Ta2TiC3 (space group I4/mmm) was studied in PBEsol+DMFT, where its γ equals 4.584 mJ/(mol K²).